DFT results

We ran DFT-r2SCAN on Sc2FeZnC (space group P4/mmm) and found that its net magnetic moment is 0.00 μB per formula unit.
We ran DFT-PBEsol on Pd3NiZn2 (space group Cmmm, orthorhombic) and found that its total spin moment per formula unit is 0.31 μB.
We ran DFT-r2SCAN on Hf2CrN3 (space group Immm, orthorhombic) (remark: another spin order may be lower) and found that its magnetic moment per formula unit is 2.61 μB.
We ran r2SCAN+D3(BJ) on VClBr3 (space group Pmn21, orthorhombic) (remark: another spin order may be lower) and found that its magnetic moment is 1.0 μB per formula unit.
We ran DFT-r2SCAN on RbB4CN3 (space group P63/mmc, hexagonal) and found that its magnetic moment per formula unit is 0.00 μB.
When VFe (space group Cmmm, orthorhombic) is calculated with PBE+rVV10L, the magnetic moment is 0.00 μB per formula unit.
We ran DFT-r2SCAN on SrAu4Ga4 (space group P4/nbm, tetragonal) and found that its net magnetic moment is 0.00 μB/formula unit.
When Ba8Zn7Mo(CO3)8F16 (space group Pm, monoclinic) is calculated with DFT-r2SCAN (remark: the magnetic order is undecided), the total magnetization per formula unit is 2.00 μ_B.
When PbCuTiH6 (space group F-43m) is calculated with DFT-PBEsol (remark: another spin order may be lower), the magnetic moment per formula unit is 0.60 μB.
We ran DFT-r2SCAN on CdCl2-type nickel chloride (remark: other calculations of this phase find no net moment) and found that its total spin moment is 2.00 μB per formula unit.
We ran r2SCANh on Bi2Ti3O9 (space group P3c1, trigonal) and found that its total spin moment is 0.00 μB per formula unit.
When Mg3InP3 (space group R3m, rhombohedral) is calculated with DFT-HSE06, the total spin moment per formula unit is 0.00 μB.
We ran DFT-r2SCAN on Eu2BeH6 (space group C2, monoclinic) and found that its total spin moment is 14.00 μB per formula unit.
When VHg5Ag2 (space group I4/mmm, tetragonal) is calculated with DFT-HSE06 (remark: another spin order may be lower), the total magnetic moment per formula unit is 3.46 μB.
We ran r2SCAN+rVV10 on Rb2Zn3SiP4 (space group C222, orthorhombic) and found that its total magnetic moment is 0.00 μB/formula unit.
We ran DFT-r2SCAN on epsilon-indium sulfide and found that its magnetic moment is 0.00 μB/formula unit.
We ran DFT-HSE06 on Zr3Fe2Ir (space group P4/mmm, tetragonal) and found that its net moment is 2.41 μB/formula unit.
When NaSrOsSiO6 (space group F-43m, cubic) is calculated with DFT-HSE06, the magnetic moment per formula unit is 0.00 μB.
When Rb2LiCrH6 (space group P-3m1) is calculated with DFT (LDA) (remark: another spin order may be lower), the total magnetic moment per formula unit is 3.0 μB.
When Sr3WO6 (tristrontium tungstate) (space group P21/c, monoclinic) is calculated with DFT-r2SCAN, the magnetic moment is 0.00 μB per formula unit.
When TlCr5Se8 (space group C2/m, monoclinic) is calculated with AM05 (remark: in its own antiferromagnetic order), the total magnetic moment is 0.00 μB per formula unit.
When YTi4Co5 (space group P4/mmm, tetragonal) is calculated with DFT-r2SCAN (remark: the magnetic order is undecided), the total magnetic moment per formula unit is 4.08 μB.
When CuPtF6 (space group P-1) is calculated with DFT-r2SCAN (remark: the magnetic order is undecided), the magnetic moment is 1.00 μB/formula unit.
We ran r2SCAN+rVV10 on YSc(BO3)2 (space group R-3, rhombohedral) and found that its net magnetic moment is 0.00 μB per formula unit.
We ran DFT-r2SCAN on Sc11Cu4Al9 (space group Cmmm, orthorhombic) and found that its net magnetisation is 0.00 μB per formula unit.
We ran DFT-r2SCAN on Hf6Ge (space group C2/m, monoclinic) (remark: the magnetic order is undecided) and found that its magnetic moment is 0.11 μB per formula unit.
When RuIr2Co2 (space group I4/mmm, tetragonal) is calculated with r2SCAN+rVV10 (remark: another spin order may be lower), the total magnetization per formula unit is 4.07 μ_B.
We ran DFT-r2SCAN on AgCuAl2S4 (space group I-4) and found that its net moment is 0.00 μB/formula unit.
We ran DFT-r2SCAN on Ba2Bi2O5 (space group Pbam, orthorhombic) and found that its magnetic moment is 0.00 μB per formula unit.
When PtTl2 (space group I4/mcm, tetragonal) is calculated with DFT-r2SCAN, the net magnetic moment is 0.00 μB per formula unit.
When MnV2Se4 (space group C2/m, monoclinic) is calculated with DFT-r2SCAN, the magnetic moment is 0.00 μB/formula unit.
We ran DFT-r2SCAN on orthorhombic cadmium metastannate and found that its magnetic moment per formula unit is 0.00 μB.